First-principles data

Ag₂SiP₂ (space group I4̄2d)
functional: DFT-HSE06
cell volume V (Z = 4): 368.0 Å³

beta-PbO2 (space group P42/mnm)
functional: DFT-r2SCAN
cell volume V (Z = 2): 84.61 Å³

KTlZn₂P₂ (space group P3̄m1)
functional: DFT-r2SCAN
cell volume V (Z = 1): 143.7 Å³

vanadium digermanide (VGe₂) (space group Fddd)
functional: DFT-r2SCAN
cell volume V: 348.3 Å³
number of formula units Z: 8

thorium oxycarbonate (ThO(CO₃)) (space group Pmm2)
functional: r2SCAN+rVV10
cell volume V (6 atoms): 94.02 Å³

Ba₂CoIrGa₆ (space group R3̄m)
functional: DFT-r2SCAN
cell volume V (hexagonal axes): 641.4 Å³
number of atoms in the cell: 30

Tl₃Sb₂AsTe₆ (space group C2/m)
functional: DFT-HSE06
cell volume V (24 atoms): 787.2 Å³

Cu₂CdSiS₂Se₂ (space group Fmm2)
functional: mBEEF
cell volume V: 669.1 Å³
number of formula units Z: 4

Ag₂GeS₃ (space group Cc)
functional: DFT-HSE06
cell volume V (Z = 4): 542.2 Å³

MgCd₃Se₃Te (space group Pmm2)
functional: SCAN
cell volume V: 189.2 Å³
number of formula units Z: 1

iron orthotitanate (Fe₂TiO₄) (space group Imma)
functional: vdW-DF2
cell volume V: 321.4 Å³
number of atoms in the cell: 28
volume per atom: 11.48 Å³

GaAlP₂ (space group Pmc2₁)
functional: DFT (LDA)
cell volume V: 159.0 Å³
number of formula units Z: 2

K2BaOs4O12 (space group R-3)
functional: r2SCAN+rVV10
cell volume V (hexagonal axes, Z = 3): 844.2 Å³

hcp palladium (space group P6₃/mmc)
functional: PET-OMAD-S (machine-learned potential)
cell volume V (2 atoms): 29.20 Å³

TaFe₂As₃ (space group Amm2)
functional: r2SCAN+rVV10
cell volume V: 188.8 Å³
number of atoms in the cell: 12
volume per atom: 15.73 Å³

MoTiC₂ (space group R3̄m)
functional: optB88-vdW
cell volume V (hexagonal axes): 122.9 Å³
number of formula units Z: 3
volume per atom: 10.24 Å³